DFT results

CaNpO4 (calcium neptunate) (Cmmm), temperature: 300 by Boltzmann equation in r²SCAN+U (remark: without scattering by spins) => orientation-averaged phonon thermal conductivity at T = 300 K from r²SCAN+U Boltzmann transport calculations 9.66 W/m·K, lowest directional κL at 300 K (r²SCAN+U) 5.95 W/m·K